Simulation summary

According to r2SCAN, the (110) surface of TaWSi4 in P4/mmm (6.8 Å film) has a D(E) averaged from about 0.2 eV below to about 0.2 eV above EF of 0.660 states/eV per atom.
According to HSE06, BaNiScS3 in P-1 has a computed electronic band gap of 1.35 eV.
According to AM05, the (010) surface of Ca3Cu4Si2 in C2/m (4.0 Å film) has a D(E) averaged from about 0.2 eV below to about 0.2 eV above EF of 0.538 states/eV per atom.
At the r2SCAN level, Nb5Si3B in P6_3/mcm shows a superconducting pairing gap of 0.20 meV, a relative spread of SC gap values of 29 %, a λL of 67 nm, a SC coherence length (ξ) of 270 nm, an electronic heat capacity coefficient renormalised by electron-phonon coupling of 15 mJ/(K² mol of formula units) and a sum of the spin-up and spin-down DOS at the Fermi energy of 0.47 per eV per atom.
According to r²SCAN+rVV10, SrCa5P4 in C2/m has a ⟨q_Bader⟩(Sr) of 1.40 e, a ⟨q_Bader⟩(Ca) of 1.40 e and a ⟨q_Bader⟩(P) of -2.10 e.
At the r2SCAN level, NaHgGaF6 in P-31c shows a formation energy per atom of -2.50 eV per atom.
According to PBEsol+DMFT, Hf2Ti2Mn3Ir in Pmmm (-0.8% isotropic strain within the (100) plane) has a computed electronic band gap of 0.00 eV.
At the r²SCAN+SOC level, LaBiS3 in P2_1/m (remark: The undoped crystal's own electrons and holes change the coefficient by 10 μV/K or more up to 10¹⁸ per cm³ at 900 K, and the second set's often at heavier doping and lower temperature too. Those values hang on the gap, and on giving electrons and holes the same relaxation time. r2SCAN usually makes a gap too narrow. HSE06 gives these bands a gap of 1.32 eV) shows an electrical conductivity per relaxation time σ/τ of the undoped material at 600 K of 0.00040 ×10¹⁸ per Ω m s and an electrical conductivity per relaxation time σ/τ of the undoped material at 900 K of 0.017 ×10¹⁸ per Ω m s.
According to r2SCAN, YWN3 in Ama2 has a highest phonon frequency ω_max of 1001 cm^-1, a highest zone-centre LO frequency of 1000 cm^-1, a mean phonon frequency of 387 cm^-1, a Debye temp. (from avg. phonon frequency) of 743 K, a maximum phonon gap width Δω_max of 82 cm^-1 and an energy of zero-point lattice vibrations of 72.0 meV atom⁻¹.
At the PBEsol level, Pd4PtAg4 in I4/mmm (uniaxial strain ε = -1% along [001]) shows a D(E) averaged from about 0.2 eV below to about 0.2 eV above EF of 0.520 states/eV per atom, an E(ε) − E(0) of 0.338 meV atom⁻¹ and a uniaxial normal stress (compression negative) of -0.743 GPa.
At the r2SCAN level, Ti2Pd6Au in C2/m shows an imaginary part of the dielectric constant due to interband transitions at 3 eV of 24 and an imaginary part of the dielectric constant due to interband transitions at 5 eV of 5.6.
According to HSE06, MgInGaSnP4 in I-4 has a formation energy per atom of -0.40 eV per atom.
According to r²SCAN with the gap of HSE06, with independent particles, lead metagermanate in R-3 has an imaginary refractive index k of the film at 365 nm of 0.00 and a film refractive index at 365 nm of 2.09.
At the r2SCAN level, Bi6CrO12 in R-3 shows an energy above the hull (EAH) of 141 meV atom⁻¹, an atomisation energy per atom of 4.01 eV per atom, a crystal density of 8.92 g/cc and a formation enthalpy with spin-orbit coupling of -1.168 eV per atom.
At the r2SCAN level, Fe2RhPt in P4/mmm shows a reflectivity at 450 nm of 68 %, a reflectivity at 550 nm of 68 %, a reflectivity at 633 nm of 65 % and a reflectivity at 650 nm of 66 %.
At the r²SCAN shifted to the HSE06 gap level, monoclinic ruthenium tetraphosphide shows a computed offset of the absorption onset above the band gap of 0.15 eV, a direct absorption onset at α = 10 μm⁻¹ of 2.33 eV, a direct absorption coefficient at 589 nm of 6.0 per μm and a maximum theoretical PV efficiency for a 0.5-micrometer-thick absorber (direct absorption only) of 26.0 %.
At the r2SCAN level, V4Cr2Ga in R-3m shows an unsigned quadrupole coupling constant (QCC) of Ga of 5.98 MHz and a highest NQR transition frequency for Ga of 2.99 MHz.
According to r2SCAN, TiNb2Ir in Ama2 has a reflectivity at 450 nm of 63 %, a reflectivity at 550 nm of 65 %, a reflectivity at 633 nm of 66 % and a reflectivity at 650 nm of 66 %.
According to HSE06, SrAgP in I4_1md has a computed electronic band gap of 0.59 eV.
At the r2SCAN level, Ca2RhIrGe2 in Ibam shows an imaginary part of the dielectric constant due to interband transitions at 3 eV of 9.4 and an imaginary part of the dielectric constant due to interband transitions at 5 eV of 7.1.
At the r²SCAN+rVV10 level, Al3NTe3 in P-3m1 shows a net magnetic moment μ of 0.00 μ_B/atom.
According to r2SCAN, BaCoRuAs2 in I-4m2 has an incompressibility of 86 GPa.
At the r²SCAN+U level, CoMnCrO4 in P4122 (at 600 K) shows a third-order force as a percentage of the second-order force for classical thermal displacements of 21, a 4ph percentage of the scattering rate of heat-carrying modes of 6 and a percentage contribution of tunneling to thermal conductivity of 5.
According to HSE06, Y3Co2Zn in P4/mmm has a net magnetic moment μ of 0.22 μ_B/atom.